Computed values

HgSO₄ (Pmn2₁) | r2SCAN | electron mass (along a) 0.30 m_e | electron mass (along c) 0.44 m_e | electron mass (along b) 0.45 m_e
PbAl(OH)2F3 (P-1) | r²SCAN+rVV10 | mean Bader charge (Pb) 1.56 e | mean Bader charge (Al) 2.61 e | mean Bader charge (O) -1.43 e | mean Bader charge (H) 0.64 e | mean Bader charge (F) -0.87 e